{"compound": "Ag2CdSe3SnTe", "space_group": "#40", "method": "GGA-PBEsol", "ΔH_f [eV per atom]": -0.21}
{"compound": "rutile GeO2", "system": "fluorine incorporated on the oxygen sublattice", "method": "HSE", "net spin moment at charge +1 [μ_B]": 0}
{"compound": "Bi2BrRhSe4", "space_group": "#12", "method": "r2SCAN+rVV10", "ΔH_f [eV per atom]": -0.51}
{"compound": "barite (BaO4S)", "system": "fluorine incorporated on the oxygen sublattice, 4c site (0.19, 0.25, 0.55), most favorable growth conditions for this defect", "method": "r2SCAN with HSE06 band edges", "defect formation enthalpy with the Fermi energy at midgap [eV]": 0.46}
{"compound": "LaYTe2", "space_group": "R3m", "method": "r2SCAN+rVV10", "density of states at the Fermi level [per eV per atom]": 0.37}
{"compound": "FeNa2S4Sn", "space_group": "#82", "method": "r2SCAN+rVV10", "energy above hull (E_hull) [meV/atom]": 58, "energy of cohesion [eV per atom]": 3.74, "density [g/cm³]": 2.99, "formation enthalpy with spin-orbit coupling [eV per atom]": -0.863}
{"compound": "Cu3Se2", "space_group": "#113", "method": "r²SCAN", "calculated bandgap energy [eV]": 0.00}
{"compound": "Ag2CrO2", "space_group": "#164", "method": "r2SCAN+U", "bulk elastic modulus [GPa]": 140}
{"compound": "BaSe3Ti", "space_group": "#194", "method": "r2SCAN + spin-orbit coupling", "remark": "The undoped crystal's own electrons and holes change the coefficient by 10 μV/K or more up to 10²¹ per cm³ at 300 K, up to 10²¹ at 600 K and up to 10²¹ at 900 K, and the second set's often at heavier doping and lower temperature too. Those values, of which some even have their sign reversed, hang on the overlap, and on giving electrons and holes the same relaxation time. r2SCAN can close a real gap. HSE06 gives these bands no gap", "intrinsic conductivity per unit relaxation time (σ/τ) at T = 300 K [×10¹⁸ per Ω m s]": 32, "intrinsic conductivity per unit relaxation time (σ/τ) at T = 600 K [×10¹⁸ per Ω m s]": 37, "intrinsic conductivity per unit relaxation time (σ/τ) at T = 900 K [×10¹⁸ per Ω m s]": 44}
{"compound": "Ge4YZr", "space_group": "#38", "method": "r²SCAN", "density of states at the Fermi level [per eV per atom]": 0.26}
{"compound": "AlFeLu", "space_group": "#38", "method": "r²SCAN", "energy cost of the most favourable interchange of two atoms of different species [eV]": -0.01}
{"compound": "(0 0 1) SSb4Y5 surface", "space_group": "#87", "system": "terminated by SSb4Y5 over SSb4Y5", "method": "r2SCAN+rVV10", "surface formation energy [J/m2]": 0.70}
{"compound": "A15 GaV3", "method": "revPBE", "spin contribution to the V magnetic moment [μ_B]": 0.24}
{"compound": "a-(ZrO2)0.613(Bi2O3)0.227(TiO2)0.16", "method": "r2SCAN+rVV10", "remark": "a learned potential made the glass", "ion-clamped dielectric constant": 4.95, "static dielectric constant (electronic + ionic)": 28.6}
{"compound": "C2GeMo4Sb", "space_group": "#187", "system": "fixed Nb4GeC2Sb cell", "method": "HSE03", "D(E) averaged from about 0.2 eV below to about 0.2 eV above E_F [states/eV per atom]": 0.527}
{"compound": "KNbO3", "space_group": "P4mm", "system": "-4.5% uniaxial strain along [001], other dimensions held", "method": "GGA-PBEsol", "strain energy E_s [meV/atom]": 19.02}